Computed values

## Ag3Al in R3
r2SCAN results
cell volume V (hexagonal axes, Z = 15): 1006 Å³